compound	space group	method	result
Fe5 Ni4 Pt1	P4/mmm	DFT-PBEsol	unit cell volume (10 atoms) 113.9 Å³
CaIn5O8	F-43m	DFT-r2SCAN	cell volume V (56 atoms) 803.5 Å³
γ-Sn3N4	-	PET-OMAD-S+D3(BJ) (machine-learned potential)	cell volume 724.7 Å³; number of atoms in the cell 56; volume per atom 12.94 Å³
La1 Pu1 Zn2	P4/mmm	DFT-r2SCAN	cell volume (4 atoms) 98.16 Å³; volume per atom 24.54 Å³